DFT results

r2SCAN gives BaNiZnF6 [P312] a unit cell volume of 137.6 Å³ and a number of formula units Z of 1.
PET-MAD-S 1.6 (machine-learned potential) predicts that BaSiBr6 [Fm-3m] has a unit cell volume (32 atoms) of 1372 Å³.